formula, symmetry, system, functional, result, experimental value
monoclinic Ti3AlN5, Cm, -, r²SCAN, density 4.19 g/cm³; cohesive energy 6.18 eV/atom, -
SrSnN2, I-42d, -, r²SCAN, density 5.72 g/cm³; energy above competing phases -32 meV/atom; cohesive energy 4.15 eV/atom, -
Lu4PtGa12, Im-3m, -, r²SCAN, density 9.51 g/cm³; energy above competing phases -16 meV/atom; cohesive energy 3.96 eV/atom; states at Fermi level 0.16 per eV per atom, -
tetragonal Cr2LuNaO8, I-4, -, r²SCAN, density 5.13 g/cm³; energy above competing phases -2 meV/atom; cohesive energy 5.26 eV/atom, -
trigonal HgBi2Te4, P3m1, -, r2SCAN+rVV10, density 7.67 g/cm³; energy above competing phases 42 meV/atom; cohesive energy 2.46 eV/atom, -
cubic Ru4AcP12, Im-3, -, r²SCAN, density 6.23 g/cm³; energy above competing phases -8 meV/atom; cohesive energy 4.84 eV/atom; states at Fermi level 0.26 per eV per atom, -
PbFCl-type BaIF, -, -, r2SCAN+rVV10, density 5.50 g/cm³; energy above competing phases -72 meV/atom; cohesive energy 4.76 eV/atom, BaIF (P4/nmm): density 5.45 g/cm³ (Eu-doped)
PtAuZn2, I4/mmm, -, GGA-PBE, density 14.17 g/cm³; energy above competing phases 33 meV/atom; cohesive energy 3.06 eV/atom; states at Fermi level 0.34 per eV per atom, -
rhombohedral GaCd3Au3, R3c, non-spin-polarized, r²SCAN, density 12.04 g/cm³; cohesive energy 2.49 eV/atom; states at Fermi level 0.31 per eV per atom, -
LaB3O6, Pca21, -, r²SCAN, density 4.96 g/cm³; energy above competing phases 1 meV/atom; cohesive energy 6.94 eV/atom, "LaB3O6 (C2/c): density 4.2 g/cm³ (single crystal, X-ray density, X-ray diffraction)"
tetragonal NaBrF2, I-4m2, -, r²SCAN, density 2.44 g/cm³; cohesive energy 2.77 eV/atom, -
tetragonal Ac3LaSb2, P-4m2, -, r²SCAN, density 7.94 g/cm³; cohesive energy 4.21 eV/atom, -
orthorhombic ZnB2C2, Pnnm, -, r²SCAN, density 4.01 g/cm³; energy above competing phases 209 meV/atom; cohesive energy 5.67 eV/atom, -
monoclinic GaBa4Te5, C2/m, -, r²SCAN, density 4.89 g/cm³; energy above competing phases 45 meV/atom; cohesive energy 3.97 eV/atom, -
NiPO4, P3121, -, r²SCAN, density 3.32 g/cm³; energy above competing phases 115 meV/atom; cohesive energy 4.94 eV/atom, -
hexagonal Pb15Nb2Se3, P-6m2, -, r²SCAN, density 10.28 g/cm³; energy above competing phases 28 meV/atom; cohesive energy 3.37 eV/atom; states at Fermi level 0.48 per eV per atom, -